Calculated properties

CuHg2BS4 [I-4, no. 82], small electron polaron; r²SCAN (remark: no self-trapped carrier was found); polaron stabilization energy 0.00 eV
Li8PbO6 [R-3], self-trapped hole; r²SCAN; polaron stabilization energy 0.64 eV; level position above the VBM 1.79 eV; distortion energy E_dist 1.15 eV; activation energy for hopping 0.16 eV
wurtzite GaN [P63mc, no. 186], small electron polaron; r²SCAN (remark: no self-trapped carrier was found); polaron stabilization energy 0.00 eV